First-principles data

Ni2TaSi in P63mc, no. 186 was studied in DFT (r2SCAN), where its net moment equals 0.00 μB/formula unit.
Within r2SCAN+U, MnHfF6 in Fm-3m is found to have a net moment of 0.00 μB/formula unit.
Within DFT (r2SCAN), SrWO4 in P6222, no. 180 is found to have a net moment of 0.00 μB/formula unit.
Within DFT (r2SCAN), HfRu8Si7 in P4/mmm, no. 123 is found to have a net moment of 0.00 μB/formula unit.
Cu2NiSiO4 in P2/m, no. 10 was studied in r2SCAN+U, where its net moment equals 0.00 μB/formula unit.
Within DFT-PBEsol, Ti2Au3 in I4/mmm (remark: another spin order may be lower) is found to have a net moment of 0.68 μB/formula unit.
Cu6TiWS8 in F-43m, no. 216 was studied in DFT (r2SCAN), where its net moment equals 0.00 μB/formula unit.
Within DFT (r2SCAN), Ba2MoCuN in P4/mmm, no. 123 (remark: another spin order may be lower) is found to have a net moment of 2.15 μB/formula unit.
Within r2SCAN+D4, NH3Br in R3m, no. 160 is found to have a net moment of 0.00 μB/formula unit.
SrZn(CO3)2 in R-3, no. 148 was studied in r2SCAN+rVV10, where its net moment equals 0.00 μB/formula unit.
Within PBE+U, Gd3Cu3Sb4 in I-43d, no. 220 is found to have a net moment of 0.00 μB/formula unit.
Within DFT (r2SCAN), Ti6CoAs2 in P-62m is found to have a net moment of 0.00 μB/formula unit.
V6WO12 in R-3 was studied in DFT-PBEsol (remark: other calculations of this phase find no net moment), where its net moment equals 12.00 μB/formula unit.
Within DFT (r2SCAN), Ca7B2 in P2/m, no. 10 is found to have a net moment of 0.00 μB/formula unit.
Within DFT (r2SCAN), Sc4AuZnC2 in P-6m2, no. 187 is found to have a net moment of 0.2 μB/formula unit.
Rb2ZnSiTe4 in I-42m, no. 121 was studied in DFT (r2SCAN), where its net moment equals 0.00 μB/formula unit.
Within r2SCAN+rVV10, RaCa2Bi2 in P-3m1 is found to have a net moment of 0.00 μB/formula unit.
Within DFT (r2SCAN), IrPd12Au3Sb16 in P-3m1, no. 164 is found to have a net moment of 0.00 μB/formula unit.
Within PBEsol+SOC, Cs2KMoBr6 in Fm-3m, no. 225 (remark: other calculations of this phase find no net moment) is found to have a net moment of 2.99 μB/formula unit.
MnAuNiIn in P4/nmm, no. 129 was studied in DFT (LDA) (remark: another spin order may be lower), where its net moment equals 4.02 μB/formula unit.
Cu(NH3)2(C2N3)2 in P21/c, no. 14 was studied in r2SCAN+rVV10 (remark: the magnetic order is undecided), where its net moment equals 1.00 μB/formula unit.
Within r2SCAN+rVV10, Tl2IrI2Br4 in C2/m, no. 12 is found to have a net moment of 0.00 μB/formula unit.
Within DFT (r2SCAN), La3RhZn in Fmmm, no. 69 is found to have a net moment of 0.21 μB/formula unit.
Within hybrid DFT (HSE06), Co2Pd2GeSi in P4mm, no. 99 (remark: another spin order may be lower) is found to have a net moment of 3.71 μB/formula unit.
Within DFT (r2SCAN), Na13AgNi2O9 in P3 (remark: another spin order may be lower) is found to have a net moment of 4.0 μB/formula unit.
Within DFT (r2SCAN), Fe3Co2Ir in Cmmm, no. 65 is found to have a net moment of 14.0 μB/formula unit.
Within r2SCAN+rVV10, As3Se4 in C2/m, no. 12 is found to have a net moment of 0.00 μB/formula unit.
CuTi4AlSe8 in F-43m, no. 216 was studied in DFT-PBE (remark: another spin order may be lower), where its net moment equals 2.34 μB/formula unit.
Within RPBE, HfCoNiSi2 in I-4m2 (remark: other calculations of this phase find no net moment) is found to have a net moment of 0.57 μB/formula unit.
Cs2Pd3SnSe6 in R-3m, no. 166 was studied in r2SCAN+rVV10, where its net moment equals 0.00 μB/formula unit.
Hf3VS8 in R-3m was studied in DFT (LDA) (remark: doubtful; another spin order may be lower), where its net moment equals 0.98 μB/formula unit.
Within DFT-PBEsol, WVSe3Te in P3m1, no. 156 (remark: another spin order may be lower) is found to have a net moment of 0.87 μB/formula unit.